{"formula": "Mn4FePtNi4", "sg": "P4/m", "xc": "r²SCAN", "volume of the unit cell (Z = 1) [Å³]": 127.5}
{"formula": "AlCu3S4", "sg": "Pmn2_1, no. 31", "xc": "r²SCAN+rVV10", "volume of the unit cell [Å³]": 283.2, "number of atoms in the cell": 16}
{"formula": "HfS3Se3Zr2", "sg": "P1, no. 1", "xc": "HSE06+D3(BJ)", "volume of the unit cell [Å³]": 203.8, "number of atoms in the cell": 9}
{"formula": "TaNBr", "sg": "Cmmm", "xc": "GGA-PBE", "volume of the unit cell (Z = 4) [Å³]": 209.8}
{"formula": "Ge5SiSn2", "sg": "Cm, no. 8", "xc": "LDA", "volume of the unit cell [Å³]": 384.5, "number of formula units Z": 2}
{"formula": "AlCrMn2Nb3Si2", "sg": "Amm2, no. 38", "xc": "r²SCAN", "volume of the unit cell (Z = 2) [Å³]": 271.3, "volume per atom [Å³]": 15.07}
{"formula": "CrTi4", "sg": "I4/m, no. 87", "xc": "SevenNet-l3i5 (machine-learned potential)", "volume of the unit cell (Z = 2) [Å³]": 159.2, "volume per atom [Å³]": 15.92}
{"formula": "Mg4S3SnTe2", "sg": "R3m, no. 160", "xc": "rev-vdW-DF2", "volume of the unit cell (hexagonal axes) [Å³]": 667.7, "number of atoms in the cell": 30}
{"formula": "Bi2Li2PbSr", "sg": "P-3m1, no. 164", "xc": "PBEsol+D3(BJ)", "volume of the unit cell [Å³]": 153.0, "number of formula units Z": 1}
{"formula": "AgAsLi2S4", "sg": "I-42m, no. 121", "xc": "optB88-vdW", "volume of the unit cell (Z = 2) [Å³]": 335.7}
{"formula": "SSeZn2", "sg": "Pmc2_1, no. 26", "xc": "SevenNet-l3i5+D3(BJ) (machine-learned potential)", "volume of the unit cell (8 atoms) [Å³]": 169.1}
{"formula": "Ag5In3O4", "sg": "Cm, no. 8", "xc": "GGA-PBEsol", "volume of the unit cell (24 atoms) [Å³]": 444.4}
{"formula": "Cl6Cs2LiSb", "sg": "Fm-3m, no. 225", "xc": "PET-OMAD-S (machine-learned potential)", "volume of the unit cell (Z = 4) [Å³]": 1125}
{"formula": "CInSc2 MAX phase", "xc": "r²SCAN", "volume of the unit cell (8 atoms) [Å³]": 148.5}
{"formula": "Zr3W2", "sg": "I4/mmm", "xc": "HSE", "volume of the unit cell (10 atoms) [Å³]": 199.4}
{"formula": "F12Lu3Sb", "sg": "P3m1, no. 156", "xc": "r²SCAN", "volume of the unit cell (16 atoms) [Å³]": 226.6, "volume per atom [Å³]": 14.16}